## Nb8BaO14 [No. 55], at 300 K
DFT (r2SCAN) results
κ_L along a: 5.4 W m⁻¹ K⁻¹
lattice thermal conductivity along the b axis: 6.3 W m⁻¹ K⁻¹
lattice thermal conductivity along the c axis: 7.9 W m⁻¹ K⁻¹

## ZnYFrSe3 [No. 63]
r2SCAN+rVV10 results
zz component of the Fr electric-field-gradient tensor in its principal axis system: 14.9 ×10²¹ V/m²
η of the EFG at Fr: 0.52
zz component of the Y electric-field-gradient tensor in its principal axis system: 3.00 ×10²¹ V/m²
η of the EFG at Y: 0.24
zz component of the Zn electric-field-gradient tensor in its principal axis system: -3.84 ×10²¹ V/m²
η of the EFG at Zn: 0.17

## PdPtZn6 [Fmmm]
DFT (r2SCAN) results
spectral width of the hyperbolic regime: 0.00 eV
interband ε_2 averaged over 800–2500 nm: 39

## Pd3Re [No. 187]
r2SCAN+rVV10 results
net magnetic moment μ: 0.00 Bohr magnetons per atom

## TiHf15O9N15 [No. 146]
DFT (r2SCAN) results
remark: the magnetic order is undecided
net magnetic moment μ: 0.03 Bohr magnetons per atom

## MoMgF6 [No. 148]
r2SCAN+U results
specific heat at constant volume at 298 K: 0.704 J/(g K)

## BaIr [R-3m]
r2SCAN+rVV10 results
monolayer total magnetic moment: 0.57 μB per formula unit
monolayer thickness between outermost atomic centers: 4.08 Å
strain ε of the layer when freed from the bulk: 0.8 %
basal spacing of the crystal: 8.59 Å
shortest interatomic distance between layers: 5.03 Å

## IrNiLaO6 [No. 149], Ni 2p core electrons, reference: NiAl, in space group 221
DFT (r2SCAN) results
core-level shift in the initial-state approximation: 0.72 eV

## FrCmSe4 [P4/nbm]
r2SCAN+rVV10 shifted to the HSE06 gap results
real part of the refractive index at 589 nm with the electric field perpendicular to c: 3.20
real part of the refractive index for E ∥ c at 589 nm: 2.46

## Zr2ScN3 [No. 71]
DFT-PBEsol results
DOS within ~0.2 eV of E_F: 0.263 states/eV per atom
G_Hill: 172.9 GPa
Hill-averaged Young's modulus: 422.3 GPa
polarization-averaged intraband plasma energy: 7.023 eV
mean ρ_0 × λ over crystal directions: 9.354 10⁻¹⁶ Ω m²
ν (Hill average): 0.221

## Mn3As2O8 [P-1]
hybrid DFT (HSE06) results
remark: not the ground state
D_calc: 4.255 g/cm^3
average nearest-neighbor distance ⟨d_NN⟩: 1.775 Å
a-axis lattice constant: 5.423 Å
b-axis lattice constant: 5.341 Å
c-axis lattice parameter: 6.790 Å
average distance from the Mn site to its 4 nearest neighbors: 2.119 Å

## Al4AgPd3Sr2 [No. 115]
DFT (r2SCAN) results
nearest-neighbour Pd–Al distance: 2.54 Å
nearest-neighbour Ag–Al distance: 2.58 Å
nearest-neighbour Sr–Pd distance: 3.36 Å